Calculated properties

Cu₆WSiSe₈ in F-43m, cubic by HSE06 => calculated minimum vertical gap between the valence and conduction bands 1.82 eV
Ba₃MnAsF₅ in P4/nmm, tetragonal by r2SCAN+U => calculated minimum vertical gap between the valence and conduction bands 1.75 eV
AlAsO₄ in I-4, tetragonal by HSE06 => calculated minimum vertical gap between the valence and conduction bands 6.61 eV
MnRuO4 in P21/c by r2SCAN+U => calculated minimum vertical gap between the valence and conduction bands 0.28 eV
Mn2FeSbO6 in R-3 by r2SCAN+U => calculated minimum vertical gap between the valence and conduction bands 2.21 eV
LiCa₂BiSe₄ in Pm, monoclinic by HSE06 => calculated minimum vertical gap between the valence and conduction bands 2.15 eV
MgVO₂ in R-3m, rhombohedral by HSE06 => calculated minimum vertical gap between the valence and conduction bands 3.58 eV
Cr3O8 in P-1 by r2SCAN+U => calculated minimum vertical gap between the valence and conduction bands 0.88 eV